DFT results

## Pt5La [P6/mmm]
DFT (PBEsol) results
volume of the conventional unit cell (Z = 1): 109.6 Å³

## IrGeAs [P21/c]
r2SCAN meta-GGA results
unit cell volume (12 atoms): 204.6 Å³

## Pd4LaSb2 [P42/mnm]
r2SCAN meta-GGA results
cell volume V (14 atoms): 279.7 Å³

## FeSiTe3 [R-3]
r2SCAN+rVV10 results
cell volume V (hexagonal axes, Z = 6): 835.5 Å³

## AgPbRhF6 [P42nm]
r2SCAN meta-GGA results
volume of the unit cell: 293.4 Å³
number of atoms in the cell: 18

## Zn2CaK2Te4 [C2/m]
DFT (PBEsol) results
volume of the unit cell (18 atoms): 567.8 Å³

## PtNiNa2O4 [P2/m]
r2SCAN+U results
cell volume V: 86.00 Å³
number of atoms in the cell: 8

## Ti6Mo2N9 [Immm]
r2SCAN meta-GGA results
unit cell volume: 338.6 Å³
number of atoms in the cell: 34

## CaSc3O2N2 [R-3m]
r2SCAN meta-GGA results
volume of the unit cell (hexagonal axes): 282.2 Å³
number of atoms in the cell: 24

## VZrNb2B3 [Cm]
r2SCAN-L results
volume of the conventional unit cell (Z = 2): 191.3 Å³

## AuLiBa2As2 [P-6m2]
r2SCAN meta-GGA results
conventional cell volume (Z = 1): 164.3 Å³

## SnTi2 [P63/mmc]
SevenNet-0 (machine-learned potential) results
cell volume V: 111.2 Å³
number of atoms in the cell: 6
volume per atom: 18.54 Å³

## Al3MgBa [I-4m2]
r2SCAN meta-GGA results
unit-cell volume: 252.1 Å³
number of formula units Z: 2
volume per atom: 25.21 Å³

## Mg4MnO5 [I4/m]
r2SCAN+rVV10 results
cell volume (Z = 2): 190.4 Å³

## ditantalum carbide (Ta2C) [R-3m]
r2SCAN meta-GGA results
unit cell volume (hexagonal axes): 375.0 Å³
number of atoms in the cell: 27

## zircon-type neodymium chromate(V)
r2SCAN+U results
unit cell volume (24 atoms): 344.2 Å³
volume per atom: 14.34 Å³